First-principles data

When a substitutional Cl impurity at the Br site in rhombohedral CsTlBr2 (space group R-3m, #166) (1/14 substitution) is calculated with HSE06, the calculated largest Eg near the Fermi energy is 4.161 eV and the calculated highest occupied to lowest unoccupied eigenvalue gap is 4.161 eV.
We ran BLYP on a substitutional vanadium impurity at the Sn site in cubic Ba2TiSnO6 (space group Fm-3m, #225) (1/4 substitution) and found that its calculated largest Eg near the Fermi energy is 1.879 eV and its calculated highest occupied to lowest unoccupied eigenvalue gap is 0.249 eV.
We ran DD-RSH-CAM on Hf substituting for Y (8-fold site) in Y3TaO7 (space group Cmcm) (1 in 12) and found that its calculated largest Eg near the Fermi energy is 3.534 eV, its calculated highest occupied to lowest unoccupied eigenvalue gap is 2.554 eV, its net magnetic moment of the simulation cell (spin only) is 1 μ_B and its maximum local spin moment is 0.408 μ_B.
We ran HSE06 on tetragonal Ge3N4 (germanium nitride) (space group I41/amd, #141) and found that its calculated largest Eg near the Fermi energy is 3.452 eV and its calculated highest occupied to lowest unoccupied eigenvalue gap is 3.452 eV.